[PBE] Os2TaGa in Fm-3m: volume of the unit cell (16 atoms) = 243.2 Å³
[HSE06+D3(BJ)] ZrTiSnS6 in Cm: unit cell volume (Z = 2) = 371.1 Å³
[r2SCAN+rVV10] Na4Ac3SbS8 in R-3m: unit cell volume (hexagonal axes) = 1240 Å³, number of formula units Z = 3, volume per atom = 25.84 Å³
[r2SCAN+rVV10] Na2LiAlF6 in R3: cell volume V (hexagonal axes) = 329.7 Å³, number of atoms in the cell = 30, volume per atom = 10.99 Å³
[HSE12] Sr3Ag2Zn in P2/m: cell volume = 186.3 Å³, number of atoms in the cell = 6
[PET-OMat-S+D3(BJ) (machine-learned potential)] Lu2ZnS4 in Fd-3m: unit-cell volume = 1232 Å³, number of formula units Z = 8, volume per atom = 22.00 Å³
[PBEsol] face-centered tetragonal In: unit cell volume = 51.06 Å³, number of atoms in the cell = 2, volume per atom = 25.53 Å³
[HSE06] BaLaS2F in P4/nmm: volume of the unit cell (Z = 2) = 261.1 Å³
[r2SCAN] LiCd3 in Pm-3m: unit-cell volume (4 atoms) = 79.80 Å³
[optB88-vdW] epsilon-InSe in P-6m2: unit cell volume (8 atoms) = 246.5 Å³
[PET-OMat-S (machine-learned potential)] SnHfN2 in Ima2: volume of the unit cell = 278.2 Å³, number of atoms in the cell = 16
[HSE06] MgZnGeO4 in Imma: unit cell volume (Z = 4) = 287.8 Å³
[r2SCAN] CaMoAs2 in P63/mmc: cell volume = 161.7 Å³, number of atoms in the cell = 8
[vdW-DF-C09] Sr4Ca4Sn3Ge in Pm: conventional cell volume = 392.8 Å³, number of formula units Z = 1
[r2SCAN] CuGe2As3 in Imm2: conventional cell volume (12 atoms) = 264.0 Å³
[PBEsol] B4N2PBi in Cm: conventional cell volume (16 atoms) = 211.0 Å³